Computed values

Q: What does HSE06 give for N<sub>O</sub> in melt-quenched amorphous Sn<sub>0.3333</sub>O<sub>0.6667</sub> (remark: this method missed its lab check; a learned potential made the glass)?
A: The standard deviation over sites of the vertical level above valence band (charge -1 to 0) is 0.29 eV.

Task: estimate the HSE06 result for Mn<sub>Ti</sub> in melt-quenched amorphous Ti<sub>0.3333</sub>O<sub>0.6667</sub> (remark: this method missed its lab check; a learned potential made the glass).
Answer: standard deviation over sites of the vertical level above valence band (charge 0 to -1) 0.16 eV, standard deviation over sites of the vertical level above valence band (charge -1 to 0) 0.29 eV and standard deviation over sites of the vertical level above valence band (charge -2 to -1) 0.43 eV

Q: What does HSE06 give for H<sub>O</sub> in melt-quenched amorphous Zr<sub>0.1818</sub>Al<sub>0.1818</sub>O<sub>0.6364</sub> (remark: this method missed its lab check; a learned potential made the glass; only 3 of 6 sites gave a value)?
A: The standard deviation over sites of the vertical level above valence band (charge 0 to +1) is 0.14 eV.

Task: estimate the HSE06 result for Na<sub>i</sub> in melt-quenched amorphous Te<sub>0.3333</sub>O<sub>0.6667</sub> (remark: this method missed its lab check; a learned potential made the glass; only 2 of 6 sites gave a value).
Answer: standard deviation over sites of the vertical level above valence band (charge 0 to +1) 0.18 eV

Task: estimate the HSE06 result for S on Ga's site in amorphous Ga2O3 (remark: this method missed its lab check; a learned potential made the glass).
Answer: standard deviation over sites of the vertical level above valence band (charge +2 to +1) 0.42 eV and standard deviation over sites of the vertical level above valence band (charge 0 to +1) 0.35 eV

Q: What does HSE06 give for C<sub>Si</sub> in melt-quenched amorphous Si<sub>0.3333</sub>O<sub>0.6667</sub> (remark: this method missed its lab check; a learned potential made the glass; HSE06 spreads holes too much in silica)?
A: The standard deviation over sites of the vertical level above valence band (charge +1 to 0) is 0.15 eV, the standard deviation over sites of the vertical level above valence band (charge -1 to 0) is 0.53 eV and the standard deviation over sites of the vertical level above valence band (charge -2 to -1) is 1.02 eV.

Q: What does HSE06 give for Al<sub>i</sub> in melt-quenched amorphous La<sub>0.4</sub>O<sub>0.6</sub> (remark: this method missed its lab check; a learned potential made the glass)?
A: The standard deviation over sites of the vertical level above valence band (charge +1 to +2) is 0.35 eV.

Task: estimate the HSE06 result for F<sub>O</sub> in melt-quenched amorphous Ge<sub>0.3333</sub>O<sub>0.6667</sub> (remark: this method missed its lab check; a learned potential made the glass; only 3 of 6 sites gave a value).
Answer: standard deviation over sites of the vertical level above valence band (charge -1 to 0) 0.77 eV

Q: What does HSE06 give for Zr<sub>Y</sub> in melt-quenched amorphous Y<sub>0.4</sub>O<sub>0.6</sub> (remark: this method missed its lab check; a learned potential made the glass; only 2 of 6 sites gave a value)?
A: The standard deviation over sites of the vertical level above valence band (charge -1 to 0) is 0.03 eV.

Task: estimate the HSE06 result for Rh<sub>Si</sub> in melt-quenched amorphous Si–N (42.9 at.% Si and 57.1 at.% N) (remark: this method missed its lab check in oxides; a learned potential made the glass).
Answer: standard deviation over sites of the vertical level above valence band (charge -3 to -2) 0.74 eV